Simulation summary

Au2Sb (Fm-3m)
functional: r²SCAN+D3(BJ)-ATM
unit cell volume: 273.0 Å³
number of formula units Z: 4

elemental sulfur (P3121)
functional: MS2
unit cell volume: 90.46 Å³
number of atoms in the cell: 3